Computed values

Crystal  Space group  Method  Reflectance (450 nm) [%]  Reflectance (550 nm) [%]  Reflectance (633 nm) [%]  Reflectance (650 nm) [%]
LaYPd5Ga2  P4/mmm  r2SCAN meta-GGA  42  55  59  58
ZnZrTe2  Amm2  r2SCAN meta-GGA  42  40  42  42
Ag3SnTe3  R-3  r2SCAN+rVV10  46  46  45  44
Ta4Pt2C  Fd-3m  r2SCAN meta-GGA  46  54  54  54
Mg3RhIn3  P6_3/mmc  r2SCAN meta-GGA  68  63  65  66
CaMgGa4  Immm  r2SCAN meta-GGA  69  67  63  62
Ba3Cu6Ga5  Immm  r2SCAN meta-GGA  47  56  59  60
CaAg4Al  Cmmm  r2SCAN meta-GGA  63  79  79  80